{"compound": "mercury(I) fluoride", "space_group": "I4/mmm, #139", "method": "vdW-DF-cx", "volume of the conventional unit cell [Å³]": 148.6, "number of atoms in the cell": 8, "volume per atom [Å³]": 18.57}
{"compound": "MnRh₂", "space_group": "C2/m, #12", "method": "GGA-PBEsol", "remark": "not the ground state", "volume of the conventional unit cell (Z = 4) [Å³]": 156.9}
{"compound": "RuCoNi₂", "space_group": "F4̄3m, #216", "method": "GGA-PBEsol", "unit cell volume (16 atoms) [Å³]": 183.3}
{"compound": "Mo2GaC MAX phase", "space_group": "P63/mmc", "method": "PET-OMAD-S (machine-learned potential)", "unit cell volume [Å³]": 104.1, "number of atoms in the cell": 8}
{"compound": "Sc₄IrAu₂Zn", "space_group": "R3̄m, #166", "method": "r2SCAN meta-GGA", "unit cell volume (hexagonal axes) [Å³]": 444.0, "number of atoms in the cell": 24}
{"compound": "SnSi3O8", "space_group": "C2/m", "method": "SevenNet-0 (machine-learned potential)", "volume of the unit cell (24 atoms) [Å³]": 217.7}
{"compound": "SrLaFeMoO₆", "space_group": "P2₁, #4", "method": "r2SCAN meta-GGA", "conventional cell volume [Å³]": 249.0, "number of formula units Z": 2}
{"compound": "α-germanium", "method": "LAK", "unit-cell volume (8 atoms) [Å³]": 194.4}
{"compound": "Nb₂PtPd₃", "space_group": "Pmm2, #25", "method": "GGA-PBEsol", "volume of the conventional unit cell (6 atoms) [Å³]": 91.78, "volume per atom [Å³]": 15.30}
{"compound": "hcp indium metal", "method": "optB88-vdW", "conventional cell volume [Å³]": 55.41, "number of atoms in the cell": 2}
{"compound": "osbornite (titanium mononitride)", "method": "GFN1-xTB (tight binding)", "unit cell volume (Z = 4) [Å³]": 73.50}
{"compound": "ZnHg₄Se₅", "space_group": "I4̄, #82", "method": "r2SCAN meta-GGA", "conventional cell volume [Å³]": 560.0, "number of atoms in the cell": 20}